{"formula": "ZrCdF6", "sg": "Fm-3m", "case": "P = 16 GPa", "xc": "r2SCAN", "volume [Å³ per atom]": 16.4}
{"formula": "C4H5BrAtN3", "sg": "P-1", "xc": "PET-MAD-S 1.6+D3(BJ) (machine-learned potential)", "volume [Å³ per atom]": 14.7}
{"formula": "MgHg4Te5", "sg": "I-4", "xc": "HSE06", "volume [Å³ per atom]": 35.0}
{"formula": "RbNa2Bi", "sg": "Pmmn", "xc": "SG4", "volume [Å³ per atom]": 37.6}
{"formula": "Pd9MnTa2", "sg": "I4/mmm", "xc": "PBEsol", "remark": "not the ground state", "volume [Å³ per atom]": 14.8}
{"formula": "Al9La2Ca", "sg": "R-3m", "xc": "r2SCAN", "volume [Å³ per atom]": 21.0}
{"formula": "As2S2Se", "sg": "R3m", "xc": "SevenNet-0+D3(BJ) (machine-learned potential)", "volume [Å³ per atom]": 21.2}
{"formula": "RuNiTa", "sg": "Cm", "xc": "r2SCAN", "volume [Å³ per atom]": 14.0}